Task: estimate the rSCAN result for simple cubic Bi (remark: doubtful).
Answer: DOS near E_F (about ±0.4 eV) 0.580 states/eV per atom